Calculated properties

BaNpS3 (Pnma, #62)
functional: r2SCAN+rVV10
net moment: 3.0 μB/formula unit

CrCo5Al4 (P4/mmm)
functional: DFT (PBEsol)
total magnetic moment: 3.28 μB per formula unit

Ir2Ni2S5 (P2/c, #13)
functional: r2SCAN+rVV10
total spin moment: 0.00 μB/formula unit

As2Ge5Te (Imm2, #44)
functional: r2SCAN+rVV10
magnetic moment per formula unit: 0.00 μB